First-principles data

| Compound | Space group | Case | Theory | Volume [Å³ per atom] |
|---|---|---|---|---|
| orthorhombic HfMoGe | Pnma | +3% biaxial strain in the (100) plane | r2SCAN | 17.7 |